AgBaO$_{2}$ (P4$_{2}$/mmc, #131) by r2SCAN => bandwidth of hyperbolic dispersion 0.00 eV, C*$_{ab}$ 7, L* value 56, a* value -2, CIELAB b* 7, minimum plasma frequency over polarization directions 2.66 eV
Cd$_{2}$CaGe$_{2}$ (I4/mmm, #139) by r2SCAN => bandwidth of hyperbolic dispersion 0.00 eV, C*$_{ab}$ 3, L* value 77, a* value -2, CIELAB b* -3, minimum plasma frequency over polarization directions 4.05 eV